Computed values

Compound & Space group & Method & Result \\
\hline
HfZrO & Cmmm & MS-B86bl & volume of the unit cell 188.6 Å³; number of atoms in the cell 12 \\
Zr3Pd3Sb4 & I-43d & r²SCAN & volume of the unit cell 835.6 Å³; number of atoms in the cell 40 \\
Ti$_{2}$CN & Pmmn & PET-OMat-S (machine-learned potential) & volume of the unit cell 79.24 Å³; number of formula units Z 2; volume per atom 9.905 Å³ \\
Ca$_{2}$Cu$_{3}$Ga & R-3m & r²SCAN & volume of the unit cell (hexagonal axes) 319.2 Å³; number of formula units Z 3 \\
Lu$_{2}$Sc$_{2}$InN$_{5}$ & R3m & r2SCAN+D3(BJ) & volume of the unit cell (hexagonal axes) 367.8 Å³; number of formula units Z 3 \\
Sr$_{4}$CaTe$_{5}$ & I4/mmm & r2SCAN+rVV10 & volume of the unit cell 721.8 Å³; number of formula units Z 2 \\
Fe$_{3}$Ga$_{2}$ & R-3m & r²SCAN & volume of the unit cell (hexagonal axes) 411.0 Å³; number of atoms in the cell 30 \\
ordered AlP$_{0.5}$As$_{0.5}$ & Cm & PET-MAD-S 1.6 (machine-learned potential) & volume of the unit cell (8 atoms) 173.6 Å³ \\
LaYReRu$_{3}$ & P-3m1 & GGA-PBE & volume of the unit cell 224.2 Å³; number of atoms in the cell 12 \\
CdZn$_{4}$S$_{2}$Te$_{3}$ & Cm & HSE06 & volume of the unit cell 523.3 Å³; number of atoms in the cell 20 \\
Nb2CAs MAX phase & P63/mmc & r²SCAN & volume of the unit cell 115.0 Å³; number of atoms in the cell 8; volume per atom 14.37 Å³ \\
ZnCd$_{7}$S$_{4}$Se$_{3}$Te & Pm & Stillinger-Weber (force field) & volume of the unit cell 421.1 Å³; number of formula units Z 1 \\